Within r2SCAN meta-GGA, Y$_3$ScO$_6$ in Ia-3, cubic is found to have an aa component of the lattice thermal conductivity tensor at 300 K (BTE with r2SCAN force constants) of 8.89 W/(m·K), a lattice thermal cond. κ$_{latt}$ ∥ b (T = 300 K, r2SCAN, Boltzmann eq.) of 8.89 W/(m·K), a lattice thermal conductivity along [001] at 300 K obtained by solving the BTE with r2SCAN force constants of 8.89 W/(m·K), a κ-weighted median phonon MFP (r2SCAN, BTE, 300 K) of 70.6 nm, a lattice contribution to the thermal conductivity at 300 K (directional average, single isotope per element, r2SCAN + BTE) of 8.90 W/(m·K) and a relative weight of four-phonon processes in the scattering of heat-conducting phonons at 300 K (r2SCAN Boltzmann transport) of 1.9 %.

Ti$_8$In$_4$BN$_3$ in P-3m1, trigonal was studied in r2SCAN meta-GGA (remark: without scattering by electrons; metallic, and in good metals electrons carry most of the heat; the lattice part leaves out scattering by electrons, so may be too high), where its aa component of the lattice thermal conductivity tensor at 300 K (BTE with r2SCAN force constants) equals 17.55 W/(m·K), its lattice thermal cond. κ$_{latt}$ ∥ b (T = 300 K, r2SCAN, Boltzmann eq.) equals 17.55 W/(m·K), its lattice thermal conductivity along [001] at 300 K obtained by solving the BTE with r2SCAN force constants equals 7.54 W/(m·K), its lattice contribution to the thermal conductivity at 300 K (directional average, single isotope per element, r2SCAN + BTE) equals 14.85 W/(m·K) and its largest principal value of the r2SCAN BTE lattice thermal conductivity tensor at 300 K equals 17.55 W/(m·K).